First-principles data

When PdRu2O5 [Pmn21] is calculated with DFT (r2SCAN), the maximum atomic magnetic moment μ_max is 0.88 μ_B, the saturation magnetization is 0.00 T and the magnitude of the spin polarization at the Fermi level is 0.00 %.